Computed values

Formula & Symmetry & Functional & Remark & Result \\
\hline
Pt$_3$S$_8$ & R$\bar{3}$, no. 148 & MACE-MPA-0 (machine-learned potential) & doubtful: it relaxed to a cell whose proportions differ from the given one's by over 8% & cell volume (hexagonal axes, Z = 3) 594.1 Å³; volume per atom 18.00 Å³ \\
Ni$_2$Si$_3$ & P$\bar{4}$c2, no. 116 & MACE-MPA-0 (machine-learned potential) & - & cell volume (20 atoms) 251.8 Å³; volume per atom 12.59 Å³ \\
Ag$_2$Mg$_3$C$_9$Cl$_8$ & P$\bar{3}$m1, no. 164 & r2SCAN+rVV10 & - & cell volume (Z = 2) 748.9 Å³ \\
ordered Ga$_{0.5}$Al$_{0.5}$P & R3m, no. 160 & LDA & - & cell volume (hexagonal axes) 238.4 Å³; number of atoms in the cell 12; volume per atom 19.87 Å³ \\
Zr$_2$PdNi$_3$Al$_2$ & P3m1, no. 156 & PET-OMat-S (machine-learned potential) & - & cell volume 122.9 Å³; number of formula units Z 1 \\
Bi$_3$O$_4$I & P4/mmm, no. 123 & r2SCAN & - & cell volume (Z = 1) 154.4 Å³; volume per atom 19.31 Å³ \\
Hf3SiO8 & Cmmm & CHGNet 0.3.0 (machine-learned potential) & - & cell volume 244.8 Å³; number of formula units Z 2 \\
BeCd$_3$Se$_4$ & I$\bar{4}$2m, no. 121 & vdW-DF3-opt1 & - & cell volume (16 atoms) 401.0 Å³ \\